crystal; symmetry; system; method; remark; result
BiSrK; No. 62; -; r2SCAN + SOC; -; "spin splitting of the valence band 0.00 meV; valence-band spin-splitting constant 0.00 eV Å; conduction-band spin splitting 0.00 meV; k-linear conduction-band spin-splitting coefficient 0.00 eV Å"
P4/nmm BaHBr(001) on P3121 Te(10-10); -; -; r2SCAN+rVV10; -; "work of separation per unit area 0.228 J/m2; smallest cross-interface atomic separation 3.53 Å; potential step due to the interface dipole 0.431 eV"
SnZrHfS6; No. 146; sheet, 2 layers; r2SCAN+D3(BJ); -; cleavage energy E_cl 0.32 J/m2
TaCuRb2S4; No. 70; -; HSEsol; -; "ion-clamped dielectric constant 3.82; min. optical phonon freq. (Γ point) 22 cm^-1; max. Gamma-point phonon frequency (incl. LO/TO splitting) 449 cm^-1"
I4/mmm Th2N2Te(101) on P42/mnm SnO2(110); -; -; r2SCAN+rVV10; -; "work of separation per unit area 1.33 J/m2; smallest cross-interface atomic separation 2.05 Å; potential step due to the interface dipole -2.46 eV"
In2Rh3Hf2; No. 166; -; DFT-r2SCAN; -; "elastic stiffness C11 244 GPa; elastic stiffness C12 110 GPa; elastic stiffness C13 96.5 GPa; elastic stiffness C33 239 GPa; elastic stiffness C44 48.6 GPa; elastic stiffness C14 14.7 GPa"
silver gallium telluride (AgGaTe2); No. 14; (010)-oriented surface, 8.2 Å film; DFT-HSE06; -; γ_surf 0.19 J/m2
orthorhombic CaSnO3(010)/CuAlS2(101) heterostructure; -; -; r2SCAN+rVV10 with HSE06 band edges; -; "E_v(CaSnO3) - E_v(CuAlS2) -2.55 eV; E_c(CaSnO3) - E_c(CuAlS2) -1.48 eV"
Ni(NH2SO3)2·4H2O; P-1; -; r2SCAN+U+rVV10; -; net magnetization 0.07 μB/atom
C16H16Ag2F6N2O6S4; No. 2; -; r2SCAN+rVV10; -; "elastic stiffness C44 6.4 GPa; elastic stiffness C55 11.1 GPa; elastic stiffness C66 6.1 GPa; elastic stiffness C14 -1.8 GPa; elastic stiffness C15 -2.6 GPa; elastic stiffness C16 0.1 GPa"
ScYSi2; No. 38; on the lattice of YScGe2; r2SCAN+SOC; -; "density of electronic states g(E) within roughly 0.2 eV on either side of the Fermi level 0.536 states/eV per atom; mean Fermi speed 4.259 10⁵ m/s"
RuZn3 on O-terminated diamond(001); -; -; r2SCAN with HSE06 band edges; this method failed its lab check; "n-type barrier height 3.44 eV; p-type barrier height 1.85 eV"
ordered RhIn0.25Al0.75; No. 123; -3% biaxial strain in the (001) plane; DFT (LDA); -; density of electronic states g(E) within roughly 0.2 eV on either side of the Fermi level 0.279 states/eV per atom
Sn3AlAu4Sr2; No. 115; -; DFT-r2SCAN; -; "5d-projected electron count per Au site in the occupied bands 9.7; centroid of the occupied Au 5d PDOS (E_F = 0) -5.11 eV; 3p-projected electron count per Al site in the occupied bands 2.4; centroid of the occupied Al 3p PDOS (E_F = 0) -3.13 eV; 5s-projected electron count per Sn site in the occupied bands 1.6; centroid of the occupied Sn 5s PDOS (E_F = 0) -7.62 eV"
Zr5CAs3; No. 193; -; DFT-r2SCAN; -; "N_4d(E_F) of Zr in states/(eV·Zr atom) 0.80; N_2p(E_F) of C in states/(eV·C atom) 0.18; N_4s(E_F) of As in states/(eV·As atom) 0.023; N_4p(E_F) of As in states/(eV·As atom) 0.13"
LaCu2 on a SiGe(100) substrate; -; -; r2SCAN with HSE06 band edges; this method failed its lab check; "n-type barrier height 0.63 eV; p-type barrier height 0.41 eV"
BaCeAs2O8; No. 147; -; DFT-r2SCAN; -; "4s-projected electron count per As site in the occupied bands 0.5; centre of gravity of the occupied As 4s states with respect to the top of the valence band -7.74 eV; 4p-projected electron count per As site in the occupied bands 1.2; centre of gravity of the occupied As 4p states with respect to the top of the valence band -4.24 eV; 2p-projected electron count per O site in the occupied bands 4.9; centre of gravity of the occupied O 2p states with respect to the top of the valence band -1.98 eV"
GeTe3; P4/mmm; -; PET-OMAD-S (machine-learned potential); -; atomic volume 28.7 A^3/atom
PdMgF6 (10-11) surface; No. 148; terminated by a half layer of Mg, with F beneath, from the bulk band edges; DFT-r2SCAN; -; surface electron affinity (EA) 7.64 eV
xenon dichloride (XeCl2); No. 139; -; r2SCAN+D3(BJ); doubtful; electron effective mass m* 0.98 m0
chromium (Cr); No. 223; (110)-oriented surface, terminated by a half layer of Cr, with Cr beneath; DFT-r2SCAN; -; tensile surface stress τ averaged over in-plane directions 0.9 N/m
MgY2O; No. 166; -; DFT-r2SCAN; -; "density ρ 4.22 g/cm3; decomposition energy ΔE_d (compound minus competing phases) 180 meV/atom; cohesion energy 4.69 eV/atom; DOS(E_F) 0.41 per eV per atom"
Sr2TiO9P2; No. 9; H at an interstitial site; r2SCAN with HSE06 band edges; further charges may be stable; "zero-phonon line (ZPL) for hole capture at q = 0 3.45 eV; relaxation energy for hole capture in charge state 0 1.01 eV; average phonon energy for hole capture in charge state 0 89 meV; lower bound on the electron–phonon coupling strength (Huang–Rhys S) for hole capture at defect charge 0 11.3; classical barrier for nonradiative hole capture in charge state 0 1.47 eV; emission maximum assuming radiative hole capture by a center of charge 0 2.44 eV"
Pt4Ru; No. 166; -; DFT-r2SCAN; -; net magnetization 0.00 μB/atom
LaSi3; No. 194; -; DFT-r2SCAN; -; DOS at the Fermi level 0.34 per eV per atom
K3BiP2O8; No. 11; -; DFT-r2SCAN; -; "E_hull 0.0 meV/atom; cohesion energy 4.77 eV/atom; density ρ 4.26 g/cm3; formation enthalpy with spin-orbit coupling -2.274 eV/atom"
FeMoTa2; No. 123; -; DFT-r2SCAN; -; DOS at E_F with SOC 0.64 per eV per atom
2H-YCuO2; P63/mmc; electrons; r2SCAN + SOC; -; "maximum S²σ/τ at 600 K 40 ×10¹⁰ W/(m K² s); maximum S²σ/τ at 900 K 65 ×10¹⁰ W/(m K² s)"
VCrGdO6; No. 9; -; r2SCAN+U; -; "magnetic moment at the Gd site 6.86 Bohr magnetons; magnetic moment at the Cr site 1.62 Bohr magnetons; magnetic moment at the V site 0.08 Bohr magnetons"
TiRh4Zn2Si; P4/mmm; -; DFT-r2SCAN; -; "Re(ε) at 633 nm 13; absorptive part ε_2 of the complex permittivity for 633 nm light 20"
Sn3Rh4As; No. 6; -; DFT-r2SCAN; -; DOS at E_F with SOC 0.48 per eV per atom
bismuthinite (bismuth sulfide); No. 62; -1.6% uniaxial strain along [001]; rVV10; -; lowest ω_opt(Γ) (< 0 if imaginary) 15.70 cm^-1